Calculations on LiMgPt (P-6m2) with r2SCAN yield a net moment of 0.00 μB/formula unit.
Calculations on BaSc2FeO6 (R-3) with MVS (remark: another spin order may be lower) yield a magnetic moment of 4.0 μB per formula unit.
Calculations on tetragonal Tl2Cu3O4 (thallium copper oxide) (I4/mmm) with r2SCAN (remark: the magnetic order is undecided) yield a net magnetic moment of 0.91 μB per formula unit.
Calculations on rhombohedral Hf-Mn-Ir compound Hf2Mn3Ir (R-3m) with optPBE-vdW (remark: not the ground state) yield a magnetic moment per formula unit of 4.4 μB.